Task: estimate the DFT (r2SCAN) result for CaNiN2 (space group No. 12) (remark: the magnetic order is undecided).
Answer: magnetic moment 0.00 μB/atom

Task: estimate the PET-OMat-S (machine-learned potential) result for Cs2TlCl5 (space group No. 107) (-1.5% axial strain in the [110] direction).
Answer: energy relative to the unstrained cell 0.150 meV/atom and uniaxial stress, positive in tension -0.067 GPa

Q: What does DFT-PBEsol give for Sn3Si2Ge (space group No. 44)?
A: The volume is 27.3 Å³/atom.

Q: What does the RPA on formation and cohesion (on r²SCAN's orbitals) give for Zr3Te4 (space group Cmmm) (remark: from hcp Zr)?
A: The formation energy by the RPA is -0.92 eV per atom.

Task: estimate the DFT (r2SCAN) result for MoB (space group No. 141).
Answer: superconducting temperature at other mu star (0.10) 1.5 K and superconducting temperature at other mu star (0.16) 0.22 K

Q: What does DFT (r2SCAN) give for Zr2PdAl3 (space group No. 166)?
A: The states at the Fermi level per eV per atom of its element (Zr 4d) is 0.94, the states at the Fermi level per eV per atom of its element (Pd 4d) is 0.25 and the states at the Fermi level per eV per atom of its element (Al 3p) is 0.21.

Task: estimate the DFT (r2SCAN) result for NdPd2As2 (space group No. 139).
Answer: states at the Fermi level 0.28 per eV per atom

Task: estimate the r²SCAN+rVV10 result for BaCuSnAs2 (space group No. 12).
Answer: quadrupole coupling size (Cu) 14.3 MHz, highest NQR line (Cu) 7.47 MHz, field gradient Vzz (Sn) -14.1 ×10²¹ V/m² and field gradient's asymmetry (Sn) 0.80

Task: estimate the DFT (r2SCAN) result for Rh2(SO4)3 (space group No. 148).
Answer: rms displacement along one axis at 0 K (Rh) 0.032 Å, rms displacement along one axis at 0 K (S) 0.039 Å and rms displacement along one axis at 0 K (O) 0.060 Å

Task: estimate the DFT (r2SCAN) result for L10 TiGa (001) (space group No. 123) (Ti termination above Ga).
Answer: work function 4.64 eV

Task: estimate the r²SCAN with HSE06 band edges result for interstitial O in K2Ca6Si4O15 (space group P2/c).
Answer: unpaired electrons (charge +2) 0.00, unpaired electrons (charge +1) 1, unpaired electrons (charge 0) 0.00 and unpaired electrons (charge -2) 0.00

Q: What does Boltzmann equation in the hybrid HSE06 give for BeZnSi2As4 (space group No. 121)?
A: The share of the lattice thermal conductivity that is tunnelling between modes at 300 K by the Boltzmann equation in HSE06 is 0.21 %, the ratio of the best direction's lattice thermal conductivity to the worst's at 300 K by the Boltzmann equation in HSE06 is 1.25, the lattice thermal conductivity in its worst direction at 300 K by the Boltzmann equation in HSE06 is 36.59 W/(m K), the mean width of the phonons, as a share of their frequency, at 300 K by the Boltzmann equation in HSE06 is 0.34 % and the mean lattice thermal conductivity in HSE06 at 300 K is 42.6 W/(m K).

Task: estimate the r²SCAN+rVV10 and r²SCAN result for GeSiSe3 (space group No. 12).
Answer: strongest infrared line 328 cm-1, strongest infrared line's intensity 421 km/mol, total infrared intensity 1375 km/mol and highest polar longitudinal frequency 496 cm-1

Q: What does DFT (r2SCAN) give for SrPa4O10 (space group No. 139)?
A: The resistivity times mean free path along worst axis is 283 ×10⁻¹⁶ Ω m² and the spin polarisation of current is 99 %.

Experimentally, SeO2 (P42/mbc) has a refractive index of 1.76 (at 589 nm) and a size of the birefringence of 0.03 (at 589 nm).
Task: estimate the r²SCAN+rVV10 shifted to the HSE06 gap result for SeO2 (space group Cc).
Answer: refractive index at long wavelengths 1.95, electronic permittivity 3.79, refractive index at 589 nm 2.00, birefringence at long wavelengths 0.153, birefringence at 589 nm 0.175 and Abbe number 25

Q: What does r²SCAN + SOC give for holes in hexagonal Pd2Si (remark: The undoped crystal's own electrons and holes change the coefficient by 10 μV/K or more up to 10²¹ per cm³ at 300 K, up to 10²¹ at 600 K and up to 10²¹ at 900 K, and the second set's often at heavier doping and lower temperature too. Those values hang on the overlap, and on giving electrons and holes the same relaxation time. HSE06 gives these bands no gap)?
A: The Seebeck coefficient at 600 K (doping 1e+18 per cm³) is 11 μV/K, the Seebeck coefficient at 600 K (doping 1e+19 per cm³) is 11 μV/K, the Seebeck coefficient at 600 K (doping 1e+20 per cm³) is 11 μV/K and the Seebeck coefficient at 600 K (doping 1e+21 per cm³) is 10 μV/K.

Task: estimate the DFT (r2SCAN) result for YAl3N4 (space group Cm).
Answer: density 3.83 g/cm³ and energy above competing phases 275 meV/atom

Task: estimate the DFT (r2SCAN) result for neutral Vac_O (next to 1 Mo) in TiV2MoO10 (space group No. 75) (28-atom host supercell).
Answer: mean outward shift of the defect site's first shell of neighbours 0.419 Å and largest shift of a host atom 0.419 Å

Q: What does DFT (r2SCAN) give for ZrTi2Ni (space group No. 63)?
A: The shear modulus is 32 GPa and the Young's modulus is 88 GPa.

Task: estimate the DFT (r2SCAN) result for Ba2Nb2TeO10 (space group No. 61).
Answer: electrons per atom (filled shells, Ba 5p) 5.9, band centre from the valence band top (filled shells, Ba 5p) -9.97 eV, electrons per atom (filled shells, Nb 4d) 2.6, band centre from the valence band top (filled shells, Nb 4d) -2.99 eV, electrons per atom (filled shells, Te 5s) 0.7 and band centre from the valence band top (filled shells, Te 5s) -8.72 eV

Task: estimate the r²SCAN+rVV10 result for ScAl3(111) (Pm-3m) grown on Nb4AlC3(0001) (P63/mmc).
Answer: work of separation 3.66 J/m², shortest distance across 2.72 Å and contact potential -0.198 eV

Q: What does r²SCAN+rVV10 give for LuS(100) (Fm-3m) grown on AlGaN2(100) (Pmc21) [wurtzite (11-20)]?
A: The shortest distance across is 2.33 Å and the interface dipole is -0.42 eV.

Q: What does r²SCAN+rVV10 with HSE06 band edges give for Ag3Sn(001) (Pmmn) deposited on Si(100) (Fd-3m) (remark: this method failed a lab check: a barrier's change between two metals on one substrate)?
A: The electron barrier is 0.616 eV and the hole barrier is 0.500 eV.

Task: estimate the DFT (r2SCAN) result for BaTiO3 (space group No. 20).
Answer: electron density of states mass 0.87 m_e, effective density of conduction states at 300 K 2.1e+19 per cm³, distance to the next conduction band 0.16 eV, hole mass 2.6 m_e, hole density of states mass 2.3 m_e and effective density of valence states at 300 K 8.9e+19 per cm³